DFT results

With r2SCAN+SOC, we obtain for Ca4 S1 Se3 (#47) a cell volume V of 203.0 Å³ and a number of formula units Z of 1.

With r²SCAN, we obtain for Cd2 Hg1 S1 Te3 Zn1 (#38) a unit cell volume of 495.8 Å³ and a number of formula units Z of 2.

With PBEsol, we obtain for zinc-blende CdS (F-43m) a unit cell volume of 198.6 Å³, a number of formula units Z of 4 and a volume per atom of 24.82 Å³.

With PET-OMat-S (machine-learned potential), we obtain for Ge1 Hg6 La2 Si1 (#38) a unit cell volume of 498.3 Å³, a number of atoms in the cell of 20 and a volume per atom of 24.92 Å³.

Calculations on Ba1 Hf1 S4 Sr1 (#63) with r²SCAN yield a unit cell volume (28 atoms) of 748.9 Å³.

With PBE, we obtain for lead selenite (#7) a volume of the unit cell (Z = 4) of 346.0 Å³ and a volume per atom of 17.30 Å³.

With PBEsol, we obtain for Au1 In4 Ni1 (#123) a conventional cell volume of 126.6 Å³ and a number of formula units Z of 1.

Calculations on Cu1 Ir1 (#65) with PET-OMat-S (machine-learned potential) yield a volume of the unit cell of 54.80 Å³, a number of formula units Z of 2 and a volume per atom of 13.70 Å³.

Calculations on Cu2 Li1 Sb1 Se4 (#121) with SCAN+rVV10 yield a volume of the conventional unit cell of 369.8 Å³, a number of atoms in the cell of 16 and a volume per atom of 23.12 Å³.

With r2SCAN+rVV10, we obtain for Al1 Cu2 In1 S3 Se1 (#1) a unit-cell volume of 162.2 Å³ and a number of formula units Z of 1.

With r²SCAN, we obtain for F7 La1 Pb2 (#79) a unit cell volume (100 atoms) of 1565 Å³.

With PBE, we obtain for O4 Y2 Zn1 (#160) a unit cell volume (hexagonal axes, Z = 3) of 309.9 Å³.